DFT results

Compound  Symmetry  System  Theory  Remark  Result
Al2PSb  R3m  at 4 GPa  DFT (PBEsol)  -  volume 23.2 Å³ per atom
Cs2RbCd2Cl7  I4/mmm  -  r²SCAN+rVV10  -  energy above hull 10 meV/atom; cohesive energy 3.11 eV/atom; density 3.73 g/cm³
Sn6Ga2Ba  P4/mmm  -  r2SCAN meta-GGA  -  width of hyperbolic range 0.00 eV; mean interband ε2 from 800 to 2500 nm 77
Cd5B3O9F  Cm  -  r²SCAN shifted to the HSE06 gap  -  refractive index at 589 nm (at 14° from c) 1.79; refractive index at 589 nm (along b) 1.83; refractive index at 589 nm (at 24° from a) 1.86
Cu3Ca4Sb8  P-4m2  -  r²SCAN+rVV10  -  daylight through a 10 nm film 57 %; width of hyperbolic range 0.00 eV; mean interband ε2 from 800 to 2500 nm 27
Al2InNAs2  P3m1  -1.5% biaxial strain in the (0001) plane  DFT (PBEsol)  -  energy relative to the unstrained cell 5.065 meV/atom; mean in-plane stress, positive in tension -2.697 GPa
Rb2Sn2O3  R-3m  -  r²SCAN shifted to the HSE06 gap  -  computed onset above band gap 0.02 eV; onset of direct absorption at 10 per μm 3.06 eV; direct absorption at 589 nm 4.4 per μm; efficiency of an ideal solar cell 0.5 μm thick by direct absorption 27.0 %
GaPd2Gd  Pnma  -  r2SCAN meta-GGA  -  magnetisation 1.16 T; spin polarisation at Fermi level -2 %
SrNb2O4  Pbcm  Sr vacancy, in the growth that favours it most  r²SCAN with HSE06 band edges  further charges may be stable  formation energy with Fermi level at valence band top (charge -2) 1.17 eV
SnMn2ZnO6  R3  -  r²SCAN+U and HSE06  -  static permittivity 16.5
praseodymium oxytelluride (Pr2O2Te)  I4/mmm  Mg_Pr, in the growth that favours it most  r²SCAN with HSE06 band edges  further charges may be stable  formation energy with Fermi level at valence band top (charge 0) 1.74 eV; formation energy with Fermi level at valence band top (charge -1) 1.93 eV
ZnAg2SiO4  Pc  -  r2SCAN meta-GGA  -  electrons per atom (filled shells, Ag 4d) 9.9; band centre from the valence band top (filled shells, Ag 4d) -1.64 eV; electrons per atom (filled shells, Zn 3d) 9.9; band centre from the valence band top (filled shells, Zn 3d) -4.65 eV; electrons per atom (filled shells, Si 3p) 0.9; band centre from the valence band top (filled shells, Si 3p) -4.90 eV